AcPtAl (space group P213) / r2SCAN, intrinsic part, bands filled at 300 K / r²SCAN intrinsic SHC for a spin current polarized along its flow direction: 92 ħ/e S/cm / intrinsic spin Hall conductivity calculated with r²SCAN: 337 ħ/e S/cm